At the r2SCAN+rVV10 level, Rb₂Pt₃S₄ in Fmmm shows a phonon contribution to the entropy (T = 50 K) of 62.1 J/(mol K), a phonon contribution to the entropy (T = 100 K) of 138.6 J/(mol K), a phonon contribution to the entropy (T = 200 K) of 253.8 J/(mol K), a phonon contribution to the entropy (T = 298 K) of 333.9 J/(mol K), a phonon contribution to the entropy (T = 600 K) of 484.2 J/(mol K) and a phonon contribution to the entropy (T = 1000 K) of 596.7 J/(mol K).
According to r²SCAN, La(SeO₃)F in P1̄ has a phonon contribution to the entropy (T = 50 K) of 23.4 J/(mol K), a phonon contribution to the entropy (T = 100 K) of 60.6 J/(mol K), a phonon contribution to the entropy (T = 200 K) of 121.8 J/(mol K), a phonon contribution to the entropy (T = 298 K) of 166.8 J/(mol K), a phonon contribution to the entropy (T = 600 K) of 259.2 J/(mol K) and a phonon contribution to the entropy (T = 1000 K) of 332.4 J/(mol K).
According to r2SCAN+rVV10, AgAlP2S6 in C2 has a phonon contribution to the entropy (T = 50 K) of 33 J/(mol K), a phonon contribution to the entropy (T = 100 K) of 87 J/(mol K), a phonon contribution to the entropy (T = 200 K) of 190 J/(mol K), a phonon contribution to the entropy (T = 298 K) of 269 J/(mol K), a phonon contribution to the entropy (T = 600 K) of 428 J/(mol K) and a phonon contribution to the entropy (T = 1000 K) of 552 J/(mol K).
At the r²SCAN level, Li₃Ga(BO₃)₂ in P1̄ shows a phonon contribution to the entropy (T = 50 K) of 7 J/(mol K), a phonon contribution to the entropy (T = 100 K) of 34 J/(mol K), a phonon contribution to the entropy (T = 200 K) of 102 J/(mol K), a phonon contribution to the entropy (T = 298 K) of 167 J/(mol K), a phonon contribution to the entropy (T = 600 K) of 323 J/(mol K) and a phonon contribution to the entropy (T = 1000 K) of 460 J/(mol K).
According to r²SCAN, Ag2MgSnS4 in I-4 has a phonon contribution to the entropy (T = 50 K) of 54.4 J/(mol K), a phonon contribution to the entropy (T = 100 K) of 116.8 J/(mol K), a phonon contribution to the entropy (T = 200 K) of 216.0 J/(mol K), a phonon contribution to the entropy (T = 298 K) of 285.6 J/(mol K), a phonon contribution to the entropy (T = 600 K) of 418.4 J/(mol K) and a phonon contribution to the entropy (T = 1000 K) of 519.2 J/(mol K).
According to r²SCAN, LiSr2Be(B2O5)(BO3) in P21/c has a phonon contribution to the entropy (T = 50 K) of 18 J/(mol K), a phonon contribution to the entropy (T = 100 K) of 63 J/(mol K), a phonon contribution to the entropy (T = 200 K) of 158 J/(mol K), a phonon contribution to the entropy (T = 298 K) of 240 J/(mol K), a phonon contribution to the entropy (T = 600 K) of 432 J/(mol K) and a phonon contribution to the entropy (T = 1000 K) of 602 J/(mol K).
At the r2SCAN+rVV10 level, SrHPO₃·H₂O in P2₁/c shows a phonon contribution to the entropy (T = 50 K) of 13.5 J/(mol K), a phonon contribution to the entropy (T = 100 K) of 44.1 J/(mol K), a phonon contribution to the entropy (T = 200 K) of 99.9 J/(mol K), a phonon contribution to the entropy (T = 298 K) of 144.9 J/(mol K), a phonon contribution to the entropy (T = 600 K) of 247.5 J/(mol K) and a phonon contribution to the entropy (T = 1000 K) of 339.3 J/(mol K).
At the r²SCAN level, SrZrSi₂O₇ in C2 shows a phonon contribution to the entropy (T = 100 K) of 45 J/(mol K), a phonon contribution to the entropy (T = 200 K) of 120 J/(mol K), a phonon contribution to the entropy (T = 298 K) of 186 J/(mol K), a phonon contribution to the entropy (T = 600 K) of 338 J/(mol K) and a phonon contribution to the entropy (T = 1000 K) of 468 J/(mol K).